Calculated properties

compound  symmetry  system  functional  remark  result
U2PuO6  Immm, no. 71  -  r²SCAN+U  -  V/N 13.5 Å³ per atom
AgGa5S8  P-42m, no. 111  -  DFT (r2SCAN)  -  powder d_eff 11.0 pm/V; d_max for E(2ω) ∥ E(ω) 15.1 pm/V; Miller's delta 0.111 pm/V
aluminate sodalite Cd4Al6O12Te  -  -  DFT (r2SCAN)  -  average partial charge on cadmium by Bader partitioning 1.16 e; average partial charge on aluminum by Bader partitioning 2.57 e; average partial charge on oxygen by Bader partitioning -1.62 e; average partial charge on tellurium by Bader partitioning -0.60 e
Ca6SnSiO2  P4/mmm, no. 123  -  SevenNet-l3i5 (machine-learned potential)  -  single-crystal elastic constant C44 38.00 GPa; ν_VRH 0.262; longitudinal acoustic velocity (polycrystalline average) 5.818 km/s; transverse wave speed c_T in a polycrystalline solid 3.306 km/s; Θ_D (elastic) 391.1 K
RbCdCl3  Pnma, no. 62  Ba at the Rb position (Ba_{Rb}), Δμ at the growth limit of lowest defect ΔH_f  r²SCAN+rVV10 with HSE06 band edges  further charges may be stable  midgap formation energy -0.57 eV
Cs2MgGeTe4  I-42m, no. 121  -  r²SCAN+rVV10  -  m_e* (∥ ab) 0.44 mₑ; m_e*[001] 0.72 mₑ
C20H17NO8S2  P1, no. 1  -  r²SCAN+rVV10  -  electron DOS effective mass 15 mₑ; electron effective density of states (Nc) at 300 K 1.5e+21 cm^-3; energy separation to the next conduction band 1.26 eV; effective mass of a hole (m*_h) 6.7 mₑ; hole DOS effective mass 7.6 mₑ; effective valence band density of states (300 K) 5.3e+20 cm^-3
Sr2CuInO3S  P4/nmm, no. 129  holes  r²SCAN with spin–orbit coupling  The undoped crystal's own electrons and holes change the coefficient by 10 μV/K or more up to 10¹⁸ per cm³ at 900 K, and the second set's often at heavier doping and lower temperature too. Those values hang on the gap, and on giving electrons and holes the same relaxation time. r2SCAN usually makes a gap too narrow. HSE06 gives these bands a gap of 2.00 eV  900 K Seebeck coefficient when doped to 1e+18 carriers per cubic centimeter 684 μV K⁻¹; 900 K Seebeck coefficient when doped to 1e+19 carriers per cubic centimeter 511 μV K⁻¹; 900 K Seebeck coefficient when doped to 1e+20 carriers per cubic centimeter 314 μV K⁻¹; 900 K Seebeck coefficient when doped to 1e+21 carriers per cubic centimeter 122 μV K⁻¹
(011)-oriented orthorhombic Pt3Si surface  -  terminated by Pt over PtSi  DFT (r2SCAN)  -  Δz of surface Pt (positive away from the slab center) -0.30 Å
AgTlS2  P-4m2  -  CAM-B3LYP  -  computed min. direct gap 2.976 eV
BaRhH3  C2221  -  DFT (r2SCAN)  -  V/N 14.6 Å³ per atom
BaCaGeS4  P2_1/m, no. 11  -  r²SCAN+rVV10  -  formation energy per atom -1.66 eV atom⁻¹
LaRhIr  Imma  -  DFT (r2SCAN)  -  G 56.1 GPa; elastic modulus (E) 151 GPa; Poisson's coefficient ν 0.35; ρ 12.7 g cm⁻³; bulk modulus (K) 166 GPa; universal anisotropy index A^U 0.40
LaTiOsO6  P312  -  r²SCAN shifted to the HSE06 gap  -  refractive index for 589 nm light polarised normal to the c axis 2.35; c-axis refractive index at 589 nm 2.26
Rh5Pt4Ga4  I4/m, no. 87  -  DFT (r2SCAN)  -  principal component of the electric field gradient at the gallium site 5.36 ×10²¹ V/m²; asymmetry parameter of the electric field gradient at Ga 0.17; magnitude of the Ga quadrupole coupling constant 22.1 MHz; max. NQR freq. (Ga) 11.1 MHz
tetragonal Mo5Si3(101) on an orthorhombic BiVO4(010) substrate  -  -  r²SCAN+rVV10 with HSE06 band edges  this method failed a lab check: a barrier's change between two metals on one substrate  φ_Bn 0.380 eV; φ_Bp 3.17 eV